Simulation summary

melt-quenched amorphous Ti₀.₈Bi₀.₂O₁.₉ was studied in r2SCAN+rVV10 (remark: a learned potential made the glass), where its ⟨Z*⟩ of Bi equals 4.74 e, its ⟨Z*⟩ of O equals -2.71 e and its ⟨Z*⟩ of Ti equals 5.25 e.